Formula  Symmetry  Theory  Result
GeTe  R-3m, #166  rVV10  cell volume (hexagonal axes) 360.5 Å³; number of formula units Z 6
Ta<sub>2</sub>Mo  Fmmm, #69  optB86b-vdW  unit cell volume 204.8 Å³; number of formula units Z 4
Cr2C  P-31m  r2SCAN meta-GGA  unit cell volume (Z = 3) 93.87 Å³
C<sub>6</sub>H<sub>10</sub>Br<sub>2</sub>N<sub>2</sub>Pt  P2<sub>1</sub>/c, #14  HSE06+D3  volume of the unit cell (Z = 4) 1007 Å³; volume per atom 11.98 Å³
Ba<sub>4</sub>FeCuO<sub>4</sub>F<sub>4</sub>  Cmmm, #65  r2SCAN meta-GGA  unit cell volume (Z = 2) 455.8 Å³; volume per atom 16.28 Å³
Sn<sub>7</sub>Si<sub>9</sub>  R3m, #160  GFN1-xTB (tight binding)  conventional cell volume (hexagonal axes) 1271 Å³; number of formula units Z 3
half-Heusler YNiSb  -  PET-OMAD-S (machine-learned potential)  unit cell volume 246.6 Å³; number of formula units Z 4
MoIr  R-3m, #166  r2SCAN meta-GGA  cell volume (hexagonal axes, 6 atoms) 89.23 Å³; volume per atom 14.87 Å³
KPr<sub>2</sub>Te<sub>3</sub>  P-3m1, #164  r2SCAN+rVV10  conventional cell volume (Z = 1) 213.0 Å³
Al<sub>3</sub>Y<sub>3</sub>AgCuIn  P-6, #174  PET-MAD-S 1.6 (machine-learned potential)  conventional cell volume 190.5 Å³; number of formula units Z 1; volume per atom 21.17 Å³
AgGaSnSe<sub>4</sub>  I-4, #82  r2SCAN meta-GGA  unit-cell volume 384.7 Å³; number of formula units Z 2
Zn<sub>7</sub>CrSn<sub>4</sub>N<sub>12</sub>  Pmn2<sub>1</sub>, #31  MS2  unit cell volume 611.5 Å³; number of atoms in the cell 48
MgPb<sub>3</sub>S<sub>2</sub>Se<sub>2</sub>  Cm, #8  PET-OMAD-S (machine-learned potential)  volume of the unit cell (Z = 2) 399.6 Å³; volume per atom 24.97 Å³
Hf<sub>2</sub>TiPd<sub>2</sub>Al<sub>5</sub>  P4/mbm, #127  r2SCAN meta-GGA  cell volume V (Z = 2) 336.0 Å³
LaSnO  P4/nmm, #129  BEEF-vdW  unit cell volume 144.2 Å³; number of formula units Z 2
ScPtCuIn  F-43m, #216  HSE06 hybrid DFT  unit cell volume 273.3 Å³; number of atoms in the cell 16; volume per atom 17.08 Å³
C<sub>6</sub>H<sub>11</sub>I<sub>3</sub>N<sub>2</sub>O  P2<sub>1</sub>/c, #14  HSE06 hybrid DFT  conventional cell volume 1480 Å³; number of atoms in the cell 92
Mn2FeNi6Ir3  P-3m1  r2SCAN meta-GGA  unit-cell volume (12 atoms) 146.6 Å³
Pt<sub>6</sub>In<sub>2</sub>N  Fm-3m, #225  GGA-PBEsol  unit-cell volume 552.1 Å³; number of formula units Z 4; volume per atom 15.34 Å³
Ge<sub>6</sub>Se<sub>5</sub>Te  C2/m, #12  PET-MAD-S 1.6 (machine-learned potential)  unit cell volume (Z = 2) 569.8 Å³
PtPd<sub>2</sub>NiSi<sub>4</sub>  Pm, #6  MACE-MPA-0 (machine-learned potential)  cell volume 227.8 Å³; number of formula units Z 2
Cs<sub>2</sub>PtIClBr<sub>2</sub>  Pm, #6  r2SCAN meta-GGA  cell volume V 298.4 Å³; number of atoms in the cell 7
Sn<sub>3</sub>Si<sub>5</sub>GeC<sub>3</sub>  Cm, #8  SG4  unit cell volume (24 atoms) 430.8 Å³
TiAu<sub>4</sub>Ag  C2/m, #12  GGA-PBEsol  unit cell volume 200.2 Å³; number of atoms in the cell 12
NaPbScF<sub>6</sub>  P-31c, #163  r2SCAN meta-GGA  cell volume V 283.5 Å³; number of formula units Z 2
WB4  Immm  MACE-MPA-0 (machine-learned potential)  unit cell volume (Z = 2) 86.43 Å³
ZnBe<sub>2</sub>Se<sub>3</sub>  Cc, #9  r2SCAN meta-GGA  cell volume 454.1 Å³; number of atoms in the cell 24; volume per atom 18.92 Å³
PbHgSn<sub>2</sub>Se<sub>4</sub>  Pmmm, #47  GGA-PBEsol  unit cell volume 207.1 Å³; number of formula units Z 1; volume per atom 25.89 Å³
Pt8Ge  I4/mmm  GGA-PBEsol  cell volume V 269.7 Å³; number of atoms in the cell 18; volume per atom 14.98 Å³
In8V7O28(PO4)  Cmm2  r2SCANh  unit cell volume (Z = 2) 1273 Å³
InP  -  optB88-vdW  cell volume 211.0 Å³; number of atoms in the cell 8; volume per atom 26.38 Å³
Ba4Au2O  P21/m  MACE-MPA-0 (machine-learned potential)  unit cell volume (Z = 2) 549.3 Å³